Computed values

orthorhombic ZnAlGaO4 (No. 74)
functional: HSE12s
remark: doubtful: it includes the strain energy of another functional's geometry
formation energy referenced to the Fd-3m phases of ZnGa2O4 and ZnAl2O4: 7.944 meV atom⁻¹